Computed values

At the DFT (r2SCAN) level, Mn2NiSn3 (#65) shows a ρ of 7.61 g/cc.
At the r2SCAN+rVV10 level, TaNi6In (P63/mmc) shows a ρ of 11.15 g/cc, a signed distance to the hull of all other phases (positive above) of 36 meV/atom, a cohesion energy of 5.24 eV/atom and a density of states at the Fermi level of 0.16 per eV per atom.
At the DFT (r2SCAN) level, Al4SiC2 (#194) shows a ρ of 3.04 g/cc, a signed distance to the hull of all other phases (positive above) of 158 meV/atom, a cohesion energy of 4.90 eV/atom and a density of states at the Fermi level of 0.09 per eV per atom.
At the DFT (r2SCAN) level, Ti2GeWN6 (#33) shows a ρ of 6.66 g/cc and a cohesion energy of 5.86 eV/atom.
According to r2SCAN+rVV10, amorphous Ga23Se70Te7 (remark: a learned potential made the glass) has a mass density of 4.638 g/cc, an E of 22.871 GPa, an average CN of 2.690, a bond length (mean) of 2.437 Å and a formation energy relative to the pure elements of -0.296 eV/atom.
According to DFT (r2SCAN), MgZnWO5 (#12) has a ρ of 5.21 g/cc, a signed distance to the hull of all other phases (positive above) of 109 meV/atom and a cohesion energy of 5.46 eV/atom.
At the r2SCAN+rVV10 level, Ta3Al3Bi4 (#8) shows a ρ of 10.07 g/cc, a signed distance to the hull of all other phases (positive above) of 89 meV/atom and a density of states at the Fermi level of 0.49 per eV per atom.
According to r2SCAN+rVV10, amorphous Ag19Si7Te74 (remark: a learned potential made the glass) has a mass density of 6.145 g/cc, an E of 27.592 GPa, an average CN of 3.433, a bond length (mean) of 2.809 Å and a formation energy relative to the pure elements of 0.050 eV/atom.
At the r2SCAN+rVV10 level, Ba8P5 (#12) shows a ρ of 3.66 g/cc.
According to DFT (r2SCAN), Sr3MgO (Pm-3m) has a ρ of 3.37 g/cc, a signed distance to the hull of all other phases (positive above) of 70 meV/atom, a cohesion energy of 3.14 eV/atom and a density of states at the Fermi level of 0.72 per eV per atom.
At the DFT (r2SCAN) level, Ta2V2GaGe (C2/m) shows a ρ of 11.15 g/cc, a mean distance to the closest neighbouring atom of 2.645 Å, a mean Ga–neighbor distance (6 nearest neighbors) of 2.534 Å and a mean Ge–neighbor distance (6 nearest neighbors) of 2.519 Å.
At the r2SCAN+rVV10 level, Zr3SnC (#62) (ISPIN = 1) shows a ρ of 7.14 g/cc, a cohesion energy of 6.53 eV/atom and a density of states at the Fermi level of 0.436 per eV per atom.